Calculated properties

When a neutral interstitial C atom in Zr3Hf (Pmm2, no. 25) (32-atom host supercell, Zr-rich regime) is calculated with SevenNet-l3i5 (machine-learned potential), the E_f is -2.30 eV.

When MoSr2O5 (P1, no. 1) is calculated with DFT-HSE06, the calculated bandgap is 3.20 eV.